Simulation summary

Formula & Symmetry & Functional & Result \\
\hline
La2Pd4Si3P & P4mm & r2SCAN meta-GGA & electrons per atom (filled shells, La 5d) 2.2; band centre from the Fermi level (filled shells, La 5d) -2.73 eV; electrons per atom (filled shells, La 4f) 0.2; band centre from the Fermi level (filled shells, La 4f) -2.29 eV; electrons per atom (filled shells, Pd 4d) 9.2; band centre from the Fermi level (filled shells, Pd 4d) -3.59 eV \\
palladium copper arsenide PdCuAs & I4mm & r2SCAN meta-GGA & electrons per atom (filled shells, As 4p) 3.6; band centre from the Fermi level (filled shells, As 4p) -4.43 eV \\
AgCuAs2Se4 & Fmm2 & r2SCAN+rVV10 & electrons per atom (filled shells, As 4p) 2.9; electrons per atom (filled shells, Se 4p) 4.4; band centre from the Fermi level (filled shells, Se 4p) -3.66 eV \\
NaPu2F9 & Cc & r2SCAN+U & electrons per atom (filled shells, Pu 6d) 1.1; band centre from the valence band top (filled shells, Pu 6d) -3.56 eV; electrons per atom (filled shells, Pu 5f) 4.5; band centre from the valence band top (filled shells, Pu 5f) -1.06 eV; electrons per atom (filled shells, F 2p) 5.5; band centre from the valence band top (filled shells, F 2p) -2.40 eV \\
ZrTi2Nb & P4/mmm & r2SCAN meta-GGA & electrons per atom (filled shells, Zr 4d) 3.2; band centre from the Fermi level (filled shells, Zr 4d) -1.36 eV; electrons per atom (filled shells, Ti 3d) 2.8; band centre from the Fermi level (filled shells, Ti 3d) -1.16 eV; electrons per atom (filled shells, Nb 4d) 4.5; band centre from the Fermi level (filled shells, Nb 4d) -1.54 eV \\
Ba$_4$SrB$_3$N$_6$ & Im-3m & r2SCAN meta-GGA & electrons per atom (filled shells, Ba 5p) 5.7; band centre from the Fermi level (filled shells, Ba 5p) -14.86 eV; electrons per atom (filled shells, B 2p) 1.5; band centre from the Fermi level (filled shells, B 2p) -5.87 eV; electrons per atom (filled shells, N 2p) 4.4; band centre from the Fermi level (filled shells, N 2p) -5.23 eV \\
Hf2TiNi4As4 & Pm & r2SCAN meta-GGA & electrons per atom (filled shells, As 4s) 1.5; band centre from the Fermi level (filled shells, As 4s) -12.37 eV; electrons per atom (filled shells, As 4p) 3.8; band centre from the Fermi level (filled shells, As 4p) -4.57 eV \\
arsenopyrite-type RuSbTe & P2$_1$/c & r2SCAN meta-GGA & electrons per atom (filled shells, Ru 4d) 7.5; band centre from the valence band top (filled shells, Ru 4d) -2.19 eV; electrons per atom (filled shells, Sb 5s) 1.7; band centre from the valence band top (filled shells, Sb 5s) -9.15 eV; electrons per atom (filled shells, Sb 5p) 3.2; band centre from the valence band top (filled shells, Sb 5p) -2.98 eV \\